RbLaZnS3 (Cmcm) by r²SCAN+rVV10 -> convex hull distance ΔE_hull 29 meV/atom, atomization energy per atom 4.42 eV/atom, crystal density 3.88 g/cm³
monoclinic Ag₅CuF₈ (Cm) by r²SCAN+U -> convex hull distance ΔE_hull 36 meV/atom, crystal density 6.53 g/cm³
monoclinic AgPuBr₄ (C2/m) by r²SCAN+rVV10 -> convex hull distance ΔE_hull 46 meV/atom, atomization energy per atom 3.52 eV/atom, crystal density 6.00 g/cm³, formation energy per atom including spin-orbit coupling -1.369 eV/atom
tetragonal Ra₂ZnF₆ (I4/mmm) by r2SCAN -> convex hull distance ΔE_hull 0.0 meV/atom, atomization energy per atom 4.69 eV/atom, crystal density 7.29 g/cm³, formation energy per atom including spin-orbit coupling -3.609 eV/atom
tetragonal NaSbCl₂F₄ (P4₂/m) by r2SCAN -> convex hull distance ΔE_hull 14 meV/atom, atomization energy per atom 3.42 eV/atom, crystal density 3.02 g/cm³, formation energy per atom including spin-orbit coupling -2.200 eV/atom
triclinic C₇H₁₄ClNS₂Sn (P1̄) by r²SCAN+rVV10 -> convex hull distance ΔE_hull 161 meV/atom, atomization energy per atom 4.12 eV/atom, crystal density 1.93 g/cm³, formation energy per atom including spin-orbit coupling -0.185 eV/atom
monoclinic La₄O₃N₂ (C2/m) by r2SCAN -> convex hull distance ΔE_hull 97 meV/atom, atomization energy per atom 6.39 eV/atom, crystal density 6.02 g/cm³
orthorhombic LaBTeO₅ (Pbca) by r2SCAN -> convex hull distance ΔE_hull 0.0 meV/atom, atomization energy per atom 5.85 eV/atom, crystal density 5.41 g/cm³, formation energy per atom including spin-orbit coupling -2.514 eV/atom
CsBiCuCl5 (C2/c) by r²SCAN+rVV10 -> convex hull distance ΔE_hull 61 meV/atom, atomization energy per atom 3.11 eV/atom, crystal density 3.92 g/cm³, formation energy per atom including spin-orbit coupling -1.307 eV/atom
monoclinic K₂Zn₃F₈ (C2/m) by r2SCAN -> convex hull distance ΔE_hull 47 meV/atom, atomization energy per atom 3.74 eV/atom, crystal density 3.59 g/cm³
rhombohedral Cs₂PbZr₃O₈ (R3m) by r2SCAN -> convex hull distance ΔE_hull 50 meV/atom, atomization energy per atom 6.02 eV/atom, crystal density 5.45 g/cm³, formation energy per atom including spin-orbit coupling -2.860 eV/atom
monoclinic Au₂HfTe₃ (C2/m) by r²SCAN+rVV10 -> convex hull distance ΔE_hull 45 meV/atom, atomization energy per atom 4.11 eV/atom, crystal density 9.87 g/cm³, formation energy per atom including spin-orbit coupling -0.465 eV/atom
trigonal CaRhIO₆ (P3̄1c) by r2SCAN -> convex hull distance ΔE_hull 0.0 meV/atom, atomization energy per atom 4.16 eV/atom, crystal density 5.23 g/cm³, formation energy per atom including spin-orbit coupling -1.287 eV/atom
orthorhombic CeCoH₅ (Cmcm) by r2SCAN -> convex hull distance ΔE_hull 8 meV/atom, atomization energy per atom 3.38 eV/atom, crystal density 5.55 g/cm³
monoclinic Ce₂In₅Cl₁₂ (C2/m) by r²SCAN+U -> convex hull distance ΔE_hull 53 meV/atom, crystal density 3.82 g/cm³
monoclinic Rb₃BiCl₆ (P2₁/c) by r²SCAN+rVV10 -> convex hull distance ΔE_hull 20 meV/atom, atomization energy per atom 3.20 eV/atom, crystal density 3.33 g/cm³, formation energy per atom including spin-orbit coupling -1.868 eV/atom; vs observed: Rb3BiCl6 (phase not stated): density 3.24 g/cm³ (298 K, pycnometry)
Ba2B2O5 (P21/c) by r2SCAN -> convex hull distance ΔE_hull 11 meV/atom, atomization energy per atom 6.37 eV/atom, crystal density 4.43 g/cm³
cubic ordered Hg₀.₂₅Cd₀.₇₅S (P4̄3m) by r²SCAN+rVV10 -> convex hull distance ΔE_hull 15 meV/atom, atomization energy per atom 2.76 eV/atom, crystal density 5.49 g/cm³, formation energy per atom including spin-orbit coupling -0.637 eV/atom
monoclinic K₂IF₇ (C2/c) by r2SCAN -> convex hull distance ΔE_hull 0.0 meV/atom, atomization energy per atom 3.16 eV/atom, crystal density 3.48 g/cm³, formation energy per atom including spin-orbit coupling -2.238 eV/atom
cubic LiScNiSi (F4̄3m) by r2SCAN -> convex hull distance ΔE_hull 26 meV/atom, atomization energy per atom 4.39 eV/atom, crystal density 4.40 g/cm³
rhombohedral Rb₄CdF₆ (R3̄c) by r2SCAN -> convex hull distance ΔE_hull 1 meV/atom, atomization energy per atom 3.65 eV/atom, crystal density 4.29 g/cm³
trigonal ZnNbF₆ (P312) by r2SCAN -> convex hull distance ΔE_hull 29 meV/atom, atomization energy per atom 4.63 eV/atom, crystal density 4.36 g/cm³
C7H8N2S (P21/c) by r²SCAN+rVV10 -> convex hull distance ΔE_hull 159 meV/atom, atomization energy per atom 4.81 eV/atom, crystal density 1.43 g/cm³
rhombohedral Ba₂AgN (R3m) by r²SCAN+rVV10 -> convex hull distance ΔE_hull 82 meV/atom, atomization energy per atom 3.54 eV/atom, crystal density 5.83 g/cm³